DFT results

SrPb (space group Cmcm) was studied in r2SCAN meta-GGA, where its unit cell volume equals 292.2 Å³, its number of formula units Z equals 4 and its volume per atom equals 36.53 Å³. hcp Cu (space group P63/mmc) was studied in r2SCAN meta-GGA, where its unit cell volume (2 atoms) equals 22.98 Å³ and its volume per atom equals 11.49 Å³. Within DFT (PBEsol), cubic V4GeSn3 (space group P-43m) (remark: not the ground state) is found to have a unit cell volume of 207.0 Å³ and a number of formula units Z of 1. CaYPd6 (space group Fm-3m) was studied in r2SCAN meta-GGA, where its unit cell volume equals 548.2 Å³ and its number of formula units Z equals 4. Within r2SCAN meta-GGA, monoclinic Ti3N4 (titanium(IV) nitride) (space group C2/m) is found to have a unit cell volume of 168.3 Å³ and a number of atoms in the cell of 14. Within revTPSS, cubic cobalt diselenide is found to have a volume of the conventional unit cell of 193.8 Å³, a number of formula units Z of 4 and a volume per atom of 16.15 Å³. Within PBEsol+D3(BJ), monoclinic Sr2GeO4 (strontium orthogermanate) (space group P2_1/c) is found to have a unit cell volume (28 atoms) of 401.6 Å³. Cs2PuI2Cl4 (space group I4/mmm) was studied in r2SCAN+rVV10, where its volume of the unit cell equals 661.0 Å³, its number of formula units Z equals 2 and its volume per atom equals 36.72 Å³. rock-salt MgSe (space group Fm-3m) was studied in SCAN, where its volume of the conventional unit cell (8 atoms) equals 162.4 Å³. CsCl-type YAg was studied in PET-OMat-S (machine-learned potential), where its unit cell volume (Z = 1) equals 48.40 Å³. orthorhombic Sr4BiAs (space group Cmcm) was studied in OFR2, where its volume of the unit cell equals 841.8 Å³ and its number of atoms in the cell equals 24. Within DFT-LDA, La2FeAlO6 (space group Fm-3m) (remark: doubtful) is found to have a cell volume V (40 atoms) of 418.4 Å³ and a volume per atom of 10.46 Å³. tetragonal CsRbCa2P2 (space group P4mm) was studied in HSE06 hybrid DFT, where its volume of the conventional unit cell equals 204.5 Å³, its number of formula units Z equals 1 and its volume per atom equals 34.09 Å³. Within rev-vdW-DF2, monoclinic P2Se5 (phosphorus pentaselenide) (space group P2_1/c) is found to have a unit cell volume (Z = 4) of 723.5 Å³. Within r2SCAN+rVV10, Sr2MnOsO6 (space group P4/mnc) is found to have a unit cell volume (20 atoms) of 240.0 Å³. orthorhombic MnFe2Ni3 (space group Amm2) was studied in PET-OMat-S (machine-learned potential), where its volume of the conventional unit cell equals 135.6 Å³, its number of atoms in the cell equals 12 and its volume per atom equals 11.30 Å³. Within SevenNet-0 (machine-learned potential), monoclinic Cd2Zn3Hg3S2Te6 (space group C2) is found to have a unit cell volume of 999.8 Å³, a number of formula units Z of 2 and a volume per atom of 31.24 Å³. Within r2SCAN+D3(BJ)-ATM, Bi2TlO4F (space group C2/m) is found to have a volume of the unit cell (Z = 2) of 232.1 Å³. Within DFT (PBE), rhombohedral NiO (nickel(II) oxide) (space group R-3m) is found to have a volume of the unit cell (hexagonal axes, 6 atoms) of 55.22 Å³. Within HSE12s, monoclinic Sr2IrCd2 (space group C2/m) is found to have a volume of the unit cell (20 atoms) of 581.8 Å³ and a volume per atom of 29.09 Å³. Within DFT (PBEsol), hexagonal NbC (niobium monocarbide) (space group P-6m2) is found to have a unit-cell volume of 22.70 Å³, a number of atoms in the cell of 2 and a volume per atom of 11.35 Å³. rutile-type ZrO2 (space group P42/mnm) was studied in r2SCAN+rVV10, where its cell volume equals 76.74 Å³ and its number of formula units Z equals 2. rhombohedral Zr2PdAl3 (space group R-3m) was studied in HSE06 hybrid DFT, where its cell volume V (hexagonal axes, 18 atoms) equals 311.3 Å³. monoclinic C12H32N2S9 (space group C2) was studied in HSE06+D3(BJ), where its volume of the conventional unit cell equals 1269 Å³ and its number of atoms in the cell equals 110. Within r2SCAN+rVV10, triclinic Sm(NH2SO3)3·2H2O (space group P-1) is found to have a unit cell volume (Z = 2) of 551.0 Å³. NbCo2Zn (space group Fm-3m) was studied in r2SCAN meta-GGA, where its conventional cell volume equals 203.8 Å³, its number of atoms in the cell equals 16 and its volume per atom equals 12.74 Å³. Within rev-vdW-DF2, ZrGeTe (space group P4/nmm) is found to have a unit cell volume of 130.2 Å³ and a number of atoms in the cell of 6. Cs3NbO2S2 (space group Imm2) was studied in DFT (PBEsol), where its unit cell volume (Z = 2) equals 567.6 Å³. Within r2SCAN meta-GGA, orthorhombic La2ZnO4 (space group Pnma) is found to have a unit cell volume of 481.9 Å³ and a number of atoms in the cell of 28. Within DFT (PBE), orthorhombic In2Te3 (indium(III) telluride) (space group Imm2) is found to have a volume of the conventional unit cell of 382.5 Å³ and a number of atoms in the cell of 10. Within HSE06 hybrid DFT, orthorhombic La2Pt3Si (space group Pmm2) is found to have a conventional cell volume of 133.6 Å³ and a number of formula units Z of 1. Within DFT-LDA, hexagonal Pd3Tl (space group P6_3/mmc) is found to have a conventional cell volume (8 atoms) of 125.4 Å³ and a volume per atom of 15.68 Å³.